* BiTiTaO6 (P-31c): r2SCAN meta-GGA (remark: has imaginary modes) ion-clamped dielectric constant 5.83, index of refraction (n) 2.42, linear birefringence 0.103, below-bandgap Fresnel reflectance 0.172, electronic part of the polarisability (α_el) 17.2 Å³ per formula unit, highest longitudinal-optic (LO) polar mode frequency 709 cm-1
* Nb3Mo (Cmcm): OFR2 electronic density of states near the Fermi level (within about 0.2 eV) 1.054 states/eV per atom
* Rb2Na2PaSe4 (C2/m): r2SCAN+rVV10 average electron effective mass 7.50 m₀
* Ca2RhAs2 (C2/m): r2SCAN meta-GGA ρλ along the worst axis 70.3 ×10⁻¹⁶ Ω m²